Formula	Space group	Method	Remark	Result
Ba3 P4 Si2	C2/c	HSE06 with spin–orbit coupling	-	thermopower S (undoped, best-conducting direction, 600 K) -838 μV K⁻¹; thermopower S (undoped, best-conducting direction, 900 K) -608 μV K⁻¹; Seebeck coefficient α without doping (second most conductive axis, T = 600 K) -483 μV K⁻¹; Seebeck coefficient α without doping (second most conductive axis, T = 900 K) -395 μV K⁻¹; thermoelectric power of the undoped crystal along its least conducting principal axis at 600 K -1 μV K⁻¹; thermoelectric power of the undoped crystal along its least conducting principal axis at 900 K -184 μV K⁻¹
orthorhombic PdS2	Pbca	HSE06 with spin–orbit coupling	-	undoped a-axis Seebeck coefficient at 600 K -490 μV K⁻¹; undoped a-axis Seebeck coefficient at 900 K -341 μV K⁻¹; thermopower S (undoped, b direction, 600 K) -582 μV K⁻¹; thermopower S (undoped, b direction, 900 K) -405 μV K⁻¹; intrinsic c-axis thermopower at 600 K 693 μV K⁻¹; intrinsic c-axis thermopower at 900 K 531 μV K⁻¹
Ag1 As1 Sn1 Te3	P2_1/m	r2SCAN with spin–orbit coupling	The undoped crystal's own electrons and holes change the coefficient by 10 μV/K or more up to 10¹⁹ per cm³ at 600 K and up to 10²⁰ at 900 K, and the second set's often at heavier doping and lower temperature too. Those values, of which some even have their sign reversed, hang on the gap, and on giving electrons and holes the same relaxation time. r2SCAN usually makes a gap too narrow. HSE06 gives these bands a gap of 0.54 eV	thermopower S (undoped, best-conducting direction, 300 K) 308 μV K⁻¹; thermopower S (undoped, best-conducting direction, 600 K) 107 μV K⁻¹; thermopower S (undoped, best-conducting direction, 900 K) 29 μV K⁻¹; Seebeck coefficient α without doping (second most conductive axis, T = 300 K) -440 μV K⁻¹; Seebeck coefficient α without doping (second most conductive axis, T = 600 K) -287 μV K⁻¹; Seebeck coefficient α without doping (second most conductive axis, T = 900 K) -225 μV K⁻¹
Al1 As3 Sr3	Cmce	r2SCAN with spin–orbit coupling	The undoped crystal's own electrons and holes change the coefficient by 10 μV/K or more up to 10¹⁸ per cm³ at 900 K, and the second set's often at heavier doping and lower temperature too. Those values hang on the gap, and on giving electrons and holes the same relaxation time. r2SCAN usually makes a gap too narrow. HSE06 gives these bands a gap of 1.52 eV	S_undoped(600 K) -447 μV K⁻¹; S_undoped(900 K) -404 μV K⁻¹